According to r2SCAN with HSE06 band edges, fluorine substituting for oxygen (FO) in HgMgO$_{2}$ (No. 166) has an ε(+1/0) − E$_{v}$ of 2.02 eV, an E$_{c}$ − ε(+1/0) of 1.19 eV, an ε(0/-1) − E$_{v}$ of 2.82 eV and an E$_{c}$ − ε(0/-1) of 0.39 eV.
According to PBEsol+DMFT, AlCuFe$_{2}$C (No. 123) has a largest lasting magnetic moment of any d shell in the paramagnetic regime of 0.653 Bohr magnetons, a max. instantaneous d moment of 1.811 Bohr magnetons and a quasiparticle mass enhancement of 2.037.
According to r2SCAN+rVV10 with HSE06 band edges, P63/mmc Zr2InN(0001) on P3121 Te(10-10) (remark: this method failed a lab check: a barrier's change between two metals on one substrate) has a Schottky barrier height for electrons of 0.32 eV and a Schottky barrier height for holes of 0.09 eV.
At the r2SCAN+rVV10 level, R3m NiS(11-20) on Fd-3m HfW2(100) shows a minimum interfacial distance of 2.35 Å and a work function of NiS minus that of HfW$_{2}$ of 1.87 eV.
At the r2SCAN level, the (111) surface of YPt2 (Fd-3m) (ending in half a plane of Pt over Y) shows a vacuum work function of 3.5 eV.
According to r2SCAN, RhMo$_{2}$V$_{3}$ (No. 123) has a calculated band gap of 0.0 eV.
At the r2SCAN + spin-orbit coupling level, Pb$_{2}$Se$_{5}$ (No. 1) (remark: The undoped crystal's own electrons and holes change the coefficient by 10 μV/K or more up to 10¹⁸ per cm³ at 300 K, up to 10¹⁹ at 600 K and up to 10²⁰ at 900 K, and the second set's often at heavier doping and lower temperature too. Those values, of which some even have their sign reversed, hang on the gap, and on giving electrons and holes the same relaxation time. r2SCAN usually makes a gap too narrow. HSE06 gives these bands a gap of 0.59 eV) shows a 300 K conductivity-to-relaxation-time ratio (undoped) of 0.027 ×10¹⁸ per Ω m s, a 600 K conductivity-to-relaxation-time ratio (undoped) of 0.84 ×10¹⁸ per Ω m s and a 900 K conductivity-to-relaxation-time ratio (undoped) of 3.5 ×10¹⁸ per Ω m s.
At the r2SCAN+U level, erbium orthoferrite (No. 62) (at a temperature of 300 K) shows a lattice thermal conductivity along the a axis of 5.4 W/m·K, a lattice thermal conductivity κ$_{l}$ in the b direction of 4.8 W/m·K and a lattice thermal conductivity along the c axis of 5.5 W/m·K.
According to r2SCAN, a neutral vacant tungsten site (VW) (site 1 of 2) in Cr$_{2}$W$_{3}$N$_{5}$ (No. 187) (40-atom simulation cell) has an average outward relaxation of the first-neighbor shell around the defect of 0.049 Å and a max. displacement of host atoms of 0.131 Å.
According to r2SCAN, Ag$_{2}$ZrB$_{2}$O$_{6}$ (No. 12) has a minimum boron–oxygen bond distance d$_{min}$ of 1.36 Å, a minimum zirconium–oxygen bond distance d$_{min}$ of 2.06 Å and a minimum silver–oxygen bond distance d$_{min}$ of 2.55 Å.
At the r2SCAN shifted to the HSE06 gap level, Ba$_{2}$SiS$_{8}$O$_{28}$ (No. 14) shows a direct absorption onset at α = 1 μm⁻¹ of 8.27 eV, a calculated absorption threshold measured from the band-gap energy of 1.14 eV, a direct absorption onset at α = 10 μm⁻¹ of 8.85 eV, a direct optical absorption coefficient α at λ = 589 nm of 0.00 per μm and an ideal solar cell efficiency for a 0.5 μm thick absorber with direct absorption only of 0.0 %.
According to r2SCAN+rVV10, the LiGa (111) (Fd$\bar{3}$m)/TiSi$_{2}$ (010) (Fddd) interface has a work of separation W$_{sep}$ of 1.37 J/m2, a minimum interfacial distance of 2.50 Å and a work function of LiGa minus that of TiSi$_{2}$ of -1.47 eV.
At the PBEsol level, Au$_{3}$Sc$_{2}$Ca (No. 123) shows a mean atomic volume of 20 Å³ per atom.
According to r2SCAN+rVV10 shifted to the HSE06 gap, PaIn$_{2}$Hg$_{2}$I$_{6}$ (No. 12) has a static refractive index n(0) of 2.20, a high-frequency dielectric constant of 4.84, a 589 nm refractive index of 2.31, a long-wavelength Δn of 0.124, a birefringence at 589 nm of 0.144 and a direct absorption onset at α = 1 μm⁻¹ of 3.51 eV.
According to PBE0, CdLuF$_{5}$ (No. 14) has an E$_{form}$ of -3.4 eV atom⁻¹.
At the HSE06 level, CaVBr4 (C2/m) shows a calculated minimum vertical gap between the valence and conduction bands of 4.15 eV.
At the r2SCAN level, ZnMnHf$_{2}$ (No. 123) shows a reflectivity (450 nm) of 47 %, a reflectivity (550 nm) of 50 %, a reflectivity (633 nm) of 53 % and a reflectivity (650 nm) of 54 %.
At the r2SCAN level, cesium praseodymium sulfate (No. 52) (at a temperature of 300 K) shows a median group velocity of heat-carrying phonons along the direction of lowest thermal conductivity of 1.4 km/s and a median τ$_{ph}$ (heat carriers, lowest-κ direction) of 6.5 ps.
At the r2SCAN+rVV10 level, Ba$_{2}$GeN (No. 62) shows an elastic constant C$_{11}$ of 45.8 GPa, an elastic constant C$_{12}$ of 20.8 GPa, an elastic constant C$_{13}$ of 29.4 GPa, an elastic constant C$_{22}$ of 96.3 GPa, an elastic constant C$_{23}$ of 20.8 GPa and an elastic constant C$_{33}$ of 85.5 GPa.
At the r2SCAN level, TaTi$_{2}$C$_{2}$ (No. 15) shows a bulk elastic modulus of 202 GPa.
At the r2SCAN level, filled skutterudite Os$_{4}$SrSb$_{12}$ shows an ε″ (interband, 3 eV) of 24 and an ε″ (interband, 5 eV) of 12.
According to r2SCAN+U shifted to the HSE06 gap, SrEuVO2Br2 (I4mm, No. 107) has a calculated absorption threshold measured from the band-gap energy of 0.62 eV, a direct absorption onset at α = 10 μm⁻¹ of 3.90 eV, a direct optical absorption coefficient α at λ = 589 nm of 0.00 per μm and an ideal solar cell efficiency for a 0.5 μm thick absorber with direct absorption only of 7.9 %.
According to r2SCAN+rVV10 shifted to the HSE06 gap, C$_{26}$H$_{32}$Cl$_{2}$N$_{4}$NiO$_{2}$ (No. 2) has a static refractive index n(0) of 1.77, a high-frequency dielectric constant of 3.15, a 589 nm refractive index of 1.81, a long-wavelength Δn of 0.142, a birefringence at 589 nm of 0.155 and an Abbe number of 28.
According to r2SCAN, Ag$_{2}$LaGeSi (No. 107) has a shear modulus of elasticity of 53.4 GPa, a Young's modulus of 134 GPa, a transverse contraction ratio of 0.26, a crystal density of 7.44 g/cm3, a bulk modulus −V(∂P/∂V) of 92.4 GPa and a universal elastic anisotropy (A$_{U}$) of 0.22.
At the r2SCAN level, AuAg$_{2}$Gd (No. 59) shows a bulk elastic modulus of 89 GPa.
According to r2SCAN, BaV2O6 (P21/c) has a density-of-states mass of conduction electrons of 5.3 m₀, an electron effective density of states (Nc) at 300 K of 3.1e+20 per cm³, an E$_{CB2}$ − E$_{CB1}$ of 0.00 eV, a hole effective mass m$_{h}$* of 2.2 m₀, a DOS effective mass m*$_{DOS}$ (holes) of 4.7 m₀ and a N$_{v}$ at 300 K of 2.5e+20 per cm³.
At the r2SCAN with HSE06 band edges level, Li on Sr's site in Sr2SnO4 (Cmce) shows a ZPL (e⁻ capture at q = 0) of 3.44 eV, a lattice relaxation energy for electron capture by the 0 charge state of 1.16 eV, a mean phonon energy E$_{ph}$ for capture of an electron by the 0 charge state of 47 meV, a lower limit on the Huang–Rhys factor for electron capture by a center of charge 0 of 24.5, a classical activation energy for non-radiative electron capture by a centre of charge 0 of 1.12 eV and an emission peak energy for radiative electron capture in charge state 0 of 2.28 eV.
At the r2SCAN level, Cr$_{2}$TiB$_{2}$ (No. 139) shows an average imaginary part of the interband relative permittivity (800–2500 nm) of 40.
At the r2SCAN level, KTbP4O12 (P21) shows a density-of-states mass of conduction electrons of 0.54 m₀, an electron effective density of states (Nc) at 300 K of 9.9e+18 per cm³, an E$_{CB2}$ − E$_{CB1}$ of 0.67 eV, a hole effective mass m$_{h}$* of 5.5 m₀, a DOS effective mass m*$_{DOS}$ (holes) of 7.6 m₀ and a N$_{v}$ at 300 K of 5.3e+20 per cm³.
At the r2SCAN shifted to the HSE06 gap level, Al$_{2}$ZrB$_{28}$ (No. 1) shows a calculated absorption threshold measured from the band-gap energy of 0.13 eV, a direct absorption onset at α = 10 μm⁻¹ of 1.29 eV, a direct optical absorption coefficient α at λ = 589 nm of 19 per μm and an ideal solar cell efficiency for a 0.5 μm thick absorber with direct absorption only of 15.3 %.
At the r2SCAN+rVV10 level, the Ni (100) (Fm$\bar{3}$m)/BaO (100) (Fm$\bar{3}$m) interface shows a minimum interfacial distance of 1.94 Å and a dipole potential step across the interface of 2.89 eV.
At the r2SCAN level, Al$_{4}$InTi$_{5}$ (No. 123) shows an average net Bader charge per Ti atom of 0.77 e, an average net Bader charge per In atom of -0.78 e and an average net Bader charge per Al atom of -0.77 e.